GaSnSbTe<sub>4</sub> (R3m, No. 160) by r²SCAN+rVV10 => volume of the conventional unit cell (hexagonal axes, 21 atoms) 635.8 Å³
FeIn3 (P42/mnm) by PET-OMat-S (machine-learned potential) => volume of the conventional unit cell (Z = 4) 339.8 Å³, volume per atom 21.23 Å³
SrPt<sub>2</sub>SiGe (I4mm, No. 107) by MACE-MPA-0 (machine-learned potential) => volume of the conventional unit cell (10 atoms) 195.2 Å³, volume per atom 19.52 Å³
InP (P4/nmm) by rVV10 => volume of the conventional unit cell 94.02 Å³, number of atoms in the cell 4, volume per atom 23.50 Å³